When Zr2Al5Si (P21/m, No. 11) is calculated with r2SCAN, the shear modulus is 95 GPa and the Young's modulus is 224 GPa.
When AgAu2Zn (P4/mmm) is calculated with r2SCAN, the shear modulus is 23.2 GPa, the Young's modulus is 65.6 GPa, the Poisson ratio is 0.42, the density is 14.3 g/cm³, the hydrostatic bulk modulus is 129 GPa and the universal anisotropy index is 4.1.